With r²SCAN+D3(BJ), we obtain for α-Bi2SeO5 (Aem2, #39) (+4.5% (001) biaxial strain) a longest distance from Se to its first shell of neighbours of 1.727 Å and a strain normal to the (001) plane of -2.105 %.